{"formula": "Rb4ThMo4O16", "sg": "C2/c", "case": "Mo on Th's site", "xc": "r2SCAN with HSE06 band edges", "charge-state transition level (2+/+) referenced to the VBM [eV]": 2.07, "charge-state transition level (2+/+) under the CBM [eV]": 3.08, "charge-state transition level (+/0) referenced to the VBM [eV]": 2.94, "charge-state transition level (+/0) under the CBM [eV]": 2.21, "charge-state transition level (0/-) referenced to the VBM [eV]": 3.86, "charge-state transition level (0/-) under the CBM [eV]": 1.28}
{"formula": "monoclinic BaSb2Se4", "sg": "#14", "case": "selenium self-interstitial", "xc": "DFT-HSE06", "remark": "further charges may be stable", "charge-state transition level (0/2-) referenced to the VBM [eV]": 1.14, "charge-state transition level (0/2-) under the CBM [eV]": 0.50}
{"formula": "orthorhombic aluminum molybdate", "case": "carbon at the oxygen position, site 8d at 0.02 0.18 0.42", "xc": "DFT-HSE06", "remark": "further charges may be stable", "charge-state transition level (4+/3+) referenced to the VBM [eV]": 0.77, "charge-state transition level (4+/3+) under the CBM [eV]": 4.51, "charge-state transition level (3+/2+) referenced to the VBM [eV]": 1.79, "charge-state transition level (3+/2+) under the CBM [eV]": 3.50, "charge-state transition level (2+/+) referenced to the VBM [eV]": 2.08, "charge-state transition level (2+/+) under the CBM [eV]": 3.20}
{"formula": "chalcopyrite Ga2AsP", "sg": "#122", "case": "phosphorus antisite on the gallium site", "xc": "DD-RSH-CAM", "charge-state transition level (-/2-) referenced to the VBM [eV]": 2.03, "charge-state transition level (-/2-) under the CBM [eV]": 0.10}
{"formula": "Sr2NbN3", "sg": "C2/c", "case": "Nb on Sr's site, site 8f at 0.23 0.12 0.42", "xc": "DFT-HSE06", "charge-state transition level (0/-) referenced to the VBM [eV]": 2.92, "charge-state transition level (0/-) under the CBM [eV]": 0.44}
{"formula": "MgCd3Se4", "sg": "P-43m", "case": "Se on Cd's site", "xc": "r2SCAN+rVV10 with HSE06 band edges", "charge-state transition level (-/2-) referenced to the VBM [eV]": 1.86, "charge-state transition level (-/2-) under the CBM [eV]": 0.17}
{"formula": "rhombohedral HgGa4P4Se", "sg": "#160", "case": "nitrogen at the selenium position", "xc": "r2SCAN with HSE06 band edges", "charge-state transition level (0/-) referenced to the VBM [eV]": 0.05, "charge-state transition level (0/-) under the CBM [eV]": 1.58}
{"formula": "Ca3B2N4", "sg": "Pnnm", "case": "Ca vacancy, site 2a at 0 0 0", "xc": "r2SCAN with HSE06 band edges", "remark": "further charges may be stable", "charge-state transition level (-/2-) referenced to the VBM [eV]": 0.72, "charge-state transition level (-/2-) under the CBM [eV]": 2.85}
{"formula": "orthorhombic Ba2AlSbSe5", "sg": "#36", "case": "aluminum vacancy defect", "xc": "DFT-HSE06", "charge-state transition level (-/3-) referenced to the VBM [eV]": 0.77, "charge-state transition level (-/3-) under the CBM [eV]": 1.15}
{"formula": "2H-MoS2", "sg": "P63/mmc", "case": "interstitial Cu", "xc": "DFT-HSE06", "charge-state transition level (+/0) referenced to the VBM [eV]": 1.29, "charge-state transition level (+/0) under the CBM [eV]": 0.16}
{"formula": "amorphous SiNO (atomic ratio Si:N:O = 36.4:18.2:45.5)", "case": "molybdenum at the silicon position, mean over sites", "xc": "DFT-HSE06", "remark": "this method failed its lab check in oxides; a learned potential made the glass; HSE06 spreads holes too much in silica", "charge-state transition level (+/0) referenced to the VBM [eV]": 1.81, "charge-state transition level (+/0) under the CBM [eV]": 3.65, "charge-state transition level (0/-) referenced to the VBM [eV]": 3.77, "charge-state transition level (0/-) under the CBM [eV]": 1.69}
{"formula": "monoclinic yttrium copper selenide YCuSe2", "sg": "#10", "case": "magnesium at the copper position", "xc": "r2SCAN with HSE06 band edges", "remark": "further charges may be stable", "charge-state transition level (+/0) referenced to the VBM [eV]": 1.58, "charge-state transition level (+/0) under the CBM [eV]": 0.02}
{"formula": "tetragonal yttrium oxyfluoride", "case": "magnesium at the yttrium position", "xc": "DFT-HSE06", "remark": "further charges may be stable", "charge-state transition level (0/-) referenced to the VBM [eV]": 0.84, "charge-state transition level (0/-) under the CBM [eV]": 5.80}
{"formula": "monoclinic lithium tantalum oxide Li5TaO5", "sg": "#12", "case": "fluorine at the oxygen position, site 4i at 0.16 0 0.82", "xc": "r2SCAN with HSE06 band edges", "remark": "further charges may be stable", "charge-state transition level (+/0) referenced to the VBM [eV]": 4.48, "charge-state transition level (+/0) under the CBM [eV]": 0.88}
{"formula": "Be2Ge2As3P", "sg": "C2", "case": "O on As's site, site 4c at 0.25 0.24 0.22", "xc": "r2SCAN with HSE06 band edges", "charge-state transition level (0/-) referenced to the VBM [eV]": 0.60, "charge-state transition level (0/-) under the CBM [eV]": 0.73, "charge-state transition level (-/2-) referenced to the VBM [eV]": 1.14, "charge-state transition level (-/2-) under the CBM [eV]": 0.19}
{"formula": "ferroelectric orthorhombic zirconia", "case": "interstitial titanium atom", "xc": "r2SCAN with HSE06 band edges", "remark": "further charges may be stable", "charge-state transition level (4+/3+) referenced to the VBM [eV]": 2.79, "charge-state transition level (4+/3+) under the CBM [eV]": 2.70, "charge-state transition level (3+/2+) referenced to the VBM [eV]": 3.26, "charge-state transition level (3+/2+) under the CBM [eV]": 2.23, "charge-state transition level (2+/+) referenced to the VBM [eV]": 3.95, "charge-state transition level (2+/+) under the CBM [eV]": 1.54}
{"formula": "rhombohedral La-Mg-Bi compound LaMg3Bi3", "sg": "#148", "case": "carbon at the bismuth position", "xc": "r2SCAN+rVV10 with HSE06 band edges", "charge-state transition level (0/-) referenced to the VBM [eV]": 0.01, "charge-state transition level (0/-) under the CBM [eV]": 1.03}
{"formula": "beta-silicon nitride", "case": "pair made of carbon at the silicon position and an interstitial oxygen atom", "xc": "PBE0", "remark": "C_Si–O_i(0) can rearrange into a lower defect; C_Si–O_i can rearrange into a lower defect", "charge-state transition level (0/2-) referenced to the VBM [eV]": 3.05}
{"formula": "monoclinic Sr2MgTeO6", "sg": "#12", "case": "strontium antisite on the magnesium site", "xc": "r2SCAN with HSE06 band edges", "charge-state transition level (+/0) referenced to the VBM [eV]": 0.74, "charge-state transition level (+/0) under the CBM [eV]": 3.84}
{"formula": "monoclinic Cu2ZnGeTe3S", "sg": "#8", "case": "interstitial hydrogen atom", "xc": "DFT-HSE06", "charge-state transition level (+/0) referenced to the VBM [eV]": 0.46, "charge-state transition level (+/0) under the CBM [eV]": 0.02}
{"formula": "orthorhombic potassium sodium telluride KNaTe", "sg": "#62", "case": "sodium antisite on the potassium site", "xc": "r2SCAN+rVV10 with HSE06 band edges", "charge-state transition level (+/0) referenced to the VBM [eV]": 0.17, "charge-state transition level (+/0) under the CBM [eV]": 2.72}
{"formula": "LiScO2", "sg": "I41/amd", "case": "Pr on Li's site", "xc": "DFT-HSE06", "remark": "4f levels left out", "charge-state transition level (2+/+) referenced to the VBM [eV]": 4.58, "charge-state transition level (2+/+) under the CBM [eV]": 1.17, "charge-state transition level (+/0) referenced to the VBM [eV]": 4.98, "charge-state transition level (+/0) under the CBM [eV]": 0.77, "charge-state transition level (0/-) referenced to the VBM [eV]": 5.36, "charge-state transition level (0/-) under the CBM [eV]": 0.40}
{"formula": "monoclinic AgGeSiP3", "sg": "#8", "case": "phosphorus vacancy defect, site 2a at 0.5 0 0.29", "xc": "r2SCAN with HSE06 band edges", "charge-state transition level (0/-) referenced to the VBM [eV]": 0.04, "charge-state transition level (0/-) under the CBM [eV]": 0.27}
{"formula": "tetragonal mercury cadmium sulfide Hg3CdS4", "sg": "#121", "case": "sulfur antisite on the cadmium site", "xc": "DFT-HSE06", "remark": "further charges may be stable", "charge-state transition level (+/0) referenced to the VBM [eV]": 0.67, "charge-state transition level (+/0) under the CBM [eV]": 0.15}
{"formula": "rhombohedral tin disulfide", "sg": "#166", "case": "phosphorus at the sulfur position, site 6c at 0 0 0.25", "xc": "r2SCAN+rVV10 with HSE06 band edges", "remark": "further charges may be stable", "charge-state transition level (3+/-) referenced to the VBM [eV]": 1.29, "charge-state transition level (3+/-) under the CBM [eV]": 0.97}
{"formula": "tetragonal mercury cadmium telluride HgCdTe2", "sg": "#115", "case": "tellurium vacancy defect", "xc": "DFT-HSE06", "remark": "further charges may be stable", "charge-state transition level (2+/0) referenced to the VBM [eV]": 0.65, "charge-state transition level (2+/0) under the CBM [eV]": 0.07}
{"formula": "amorphous YO (atomic ratio Y:O = 40:60)", "case": "carbon at the oxygen position, mean over sites", "xc": "DFT-HSE06", "remark": "this method failed its lab check; a learned potential made the glass", "charge-state transition level (0/2-) referenced to the VBM [eV]": 3.56, "charge-state transition level (0/2-) under the CBM [eV]": 1.64, "charge-state transition level (+/2-) referenced to the VBM [eV]": 3.52, "charge-state transition level (+/2-) under the CBM [eV]": 1.67}
{"formula": "AgIn3P2Se2", "sg": "P-4m2", "case": "Mg on In's site, site 2f at 0.5 0.5 0.26", "xc": "r2SCAN+rVV10 with HSE06 band edges", "charge-state transition level (0/-) referenced to the VBM [eV]": 0.07, "charge-state transition level (0/-) under the CBM [eV]": 0.88}
{"formula": "chalcopyrite copper gallium telluride", "case": "magnesium at the gallium position", "xc": "r2SCAN+rVV10 with HSE06 band edges", "charge-state transition level (0/-) referenced to the VBM [eV]": 0.03}
{"formula": "orthorhombic barium gallium fluoride BaGaF5", "sg": "#19", "case": "gallium self-interstitial", "xc": "DD-RSH-CAM", "remark": "further charges may be stable", "charge-state transition level (3+/+) referenced to the VBM [eV]": 7.74, "charge-state transition level (3+/+) under the CBM [eV]": 4.71}
{"formula": "scheelite LuNbO4", "sg": "I41/a", "case": "interstitial H", "xc": "DFT-HSE06", "remark": "further charges may be stable", "charge-state transition level (+/-) referenced to the VBM [eV]": 4.15, "charge-state transition level (+/-) under the CBM [eV]": 1.20}
{"formula": "Ba3HfF10", "sg": "Cmcm", "case": "interstitial Ba", "xc": "DD-RSH-CAM", "remark": "further charges may be stable", "charge-state transition level (2+/+) referenced to the VBM [eV]": 9.30, "charge-state transition level (2+/+) under the CBM [eV]": 3.26, "charge-state transition level (+/0) referenced to the VBM [eV]": 10.33, "charge-state transition level (+/0) under the CBM [eV]": 2.23}